Compound; Space group; System; Theory; Remark; Result
CaAu4As2; R-3m; -; DFT-PBEsol; -; density of states within about 0.2 eV of the Fermi energy 0.183 states/eV per atom
scheelite-type AgReO4; -; -; DFT-r2SCAN; -; "wavenumber ν̃ of the most intense IR line 877 1/cm; integrated intensity of the strongest infrared absorption band 1462 km/mol; total infrared absorption intensity 2543 km/mol; highest infrared-active longitudinal optical mode frequency 935 1/cm"
CeInCl4; C2/c, #15; -; r²SCAN+U; -; total magnetic moment per atom 0.00 Bohr magnetons per atom
TbAs(100) [Fm-3m]/SmSF(001) [P4/nmm] interface; -; -; r²SCAN+rVV10; -; "shortest interfacial contact distance 3.09 Å; potential step due to the interface dipole -0.95 eV"
CaPdCd; Pnma; -; DFT-r2SCAN; -; "elastic stiffness C11 89.4 GPa; elastic stiffness C12 47.4 GPa; elastic stiffness C13 43.7 GPa; elastic stiffness C22 81.4 GPa; elastic stiffness C23 64.2 GPa; elastic stiffness C33 101 GPa"
TiSi; Fm-3m, #225; -; SCAN; -; density of states within about 0.4 eV of the Fermi energy 0.303 states/eV per atom
F-43m SiGe(110) on Fd-3m Si(100), fit 4; -; -; r²SCAN+rVV10; -; "work of separation per unit area 2.26 J m-2; shortest interfacial contact distance 2.34 Å; potential step due to the interface dipole -0.0882 eV"
LiLuCl4; P2/c, #13; -; r²SCAN+SOC; -; electronic band gap at the r2SCAN+SOC level 5.22 eV
double perovskite Sr2SmSbO6; -; T = 600 K; DFT-r2SCAN; -; "phonon thermal conductivity (κph) 1.7 W/m-K; κL (isotopically pure) 1.7 W/m-K; lattice contribution to the thermal conductivity with 100 nm grains 1.5 W/m-K; lattice component of thermal diffusivity 0.63 mm²/s; constant-volume heat capacity 2.69 MJ/(m³ K); heat-capacity-weighted anharmonic phonon linewidth as a percentage of frequency 6.4"
Mn2GaBi3; P-4m2; -; DFT-r2SCAN; -; lowest optical-branch frequency at the BZ center (negative for an imaginary mode) -33.55 1/cm
Ruddlesden–Popper Sr3Ti2O7; I4/mmm; interstitial Sr, in the growth that favours it most; r²SCAN with HSE06 band edges; further charges may be stable; energy of defect formation with the Fermi level at the gap centre 0.40 eV
Mg4Pd3Zn; P4/mmm, #123; -; DFT-r2SCAN; -; "wavelength of the dip in R(λ) 570 nm; reflectivity at the dip wavelength 68 %"